{"compound": "Mg3Al13", "space_group": "Amm2", "method": "r2SCAN meta-GGA", "energy above the hull (EAH) [meV per atom]": 31, "cohesive energy of the solid [eV atom⁻¹]": 3.21, "total density of states (TDOS) at EF [per eV per atom]": 0.32, "band-structure Sommerfeld coefficient γ_band [mJ/(mol K²)]": 12.0, "mass per unit volume [g cm⁻³]": 2.59}
{"compound": "ZrTiZn", "space_group": "P4/nmm", "method": "r2SCAN meta-GGA", "energy above the hull (EAH) [meV per atom]": 125, "cohesive energy of the solid [eV atom⁻¹]": 4.04, "total density of states (TDOS) at EF [per eV per atom]": 0.90, "band-structure Sommerfeld coefficient γ_band [mJ/(mol K²)]": 6.39, "mass per unit volume [g cm⁻³]": 6.25}
{"compound": "Ta3VIr4", "space_group": "P2/m", "method": "r2SCAN meta-GGA", "energy above the hull (EAH) [meV per atom]": 36, "cohesive energy of the solid [eV atom⁻¹]": 7.75, "total density of states (TDOS) at EF [per eV per atom]": 0.62, "band-structure Sommerfeld coefficient γ_band [mJ/(mol K²)]": 11.60, "mass per unit volume [g cm⁻³]": 18.42, "energy of formation including the spin-orbit interaction [eV atom⁻¹]": -0.623}
{"compound": "ScPtGe", "space_group": "P6_3mc", "method": "r2SCAN meta-GGA", "energy above the hull (EAH) [meV per atom]": 38, "cohesive energy of the solid [eV atom⁻¹]": 5.64, "total density of states (TDOS) at EF [per eV per atom]": 0.52, "band-structure Sommerfeld coefficient γ_band [mJ/(mol K²)]": 3.66, "mass per unit volume [g cm⁻³]": 9.90, "energy of formation including the spin-orbit interaction [eV atom⁻¹]": -1.102}
{"compound": "Ba2LaTe3", "space_group": "P-3m1", "method": "r2SCAN+rVV10", "energy above the hull (EAH) [meV per atom]": 27, "cohesive energy of the solid [eV atom⁻¹]": 4.70, "total density of states (TDOS) at EF [per eV per atom]": 0.35, "band-structure Sommerfeld coefficient γ_band [mJ/(mol K²)]": 4.92, "mass per unit volume [g cm⁻³]": 5.61, "energy of formation including the spin-orbit interaction [eV atom⁻¹]": -1.991}
{"compound": "Ti6PtTe2", "space_group": "P-62m", "method": "r2SCAN meta-GGA", "energy above the hull (EAH) [meV per atom]": 89, "cohesive energy of the solid [eV atom⁻¹]": 4.87, "total density of states (TDOS) at EF [per eV per atom]": 0.61, "band-structure Sommerfeld coefficient γ_band [mJ/(mol K²)]": 12.87, "mass per unit volume [g cm⁻³]": 7.53, "energy of formation including the spin-orbit interaction [eV atom⁻¹]": -0.611}
{"compound": "Y5Zr", "space_group": "Cmmm", "method": "r2SCAN meta-GGA", "energy above the hull (EAH) [meV per atom]": 118, "cohesive energy of the solid [eV atom⁻¹]": 4.26, "total density of states (TDOS) at EF [per eV per atom]": 0.91, "band-structure Sommerfeld coefficient γ_band [mJ/(mol K²)]": 12.90, "mass per unit volume [g cm⁻³]": 4.76}
{"compound": "Ru4ZnP2", "space_group": "Pnma", "method": "r2SCAN meta-GGA", "energy above the hull (EAH) [meV per atom]": 0.0, "cohesive energy of the solid [eV atom⁻¹]": 5.23, "total density of states (TDOS) at EF [per eV per atom]": 0.17, "band-structure Sommerfeld coefficient γ_band [mJ/(mol K²)]": 2.80, "mass per unit volume [g cm⁻³]": 9.47}
{"compound": "Mn2B3", "space_group": "Cmcm", "method": "r2SCAN meta-GGA", "energy above the hull (EAH) [meV per atom]": 36, "cohesive energy of the solid [eV atom⁻¹]": 5.36, "total density of states (TDOS) at EF [per eV per atom]": 0.43, "band-structure Sommerfeld coefficient γ_band [mJ/(mol K²)]": 5.05, "mass per unit volume [g cm⁻³]": 5.79}
{"compound": "Sc5Ag4Ga", "space_group": "P4/mmm", "method": "r2SCAN meta-GGA", "energy above the hull (EAH) [meV per atom]": 14, "cohesive energy of the solid [eV atom⁻¹]": 3.80, "total density of states (TDOS) at EF [per eV per atom]": 0.68, "band-structure Sommerfeld coefficient γ_band [mJ/(mol K²)]": 15.9, "mass per unit volume [g cm⁻³]": 6.13}
{"compound": "Ca3CuGa3Sn2", "space_group": "P-62m", "method": "r2SCAN meta-GGA", "energy above the hull (EAH) [meV per atom]": 94, "cohesive energy of the solid [eV atom⁻¹]": 3.28, "total density of states (TDOS) at EF [per eV per atom]": 0.23, "band-structure Sommerfeld coefficient γ_band [mJ/(mol K²)]": 4.95, "mass per unit volume [g cm⁻³]": 5.14, "energy of formation including the spin-orbit interaction [eV atom⁻¹]": -0.478}
{"compound": "CaNiCu2Ga4", "space_group": "R-3m", "method": "r2SCAN meta-GGA", "energy above the hull (EAH) [meV per atom]": 89, "cohesive energy of the solid [eV atom⁻¹]": 3.54, "total density of states (TDOS) at EF [per eV per atom]": 0.31, "band-structure Sommerfeld coefficient γ_band [mJ/(mol K²)]": 5.92, "mass per unit volume [g cm⁻³]": 6.43}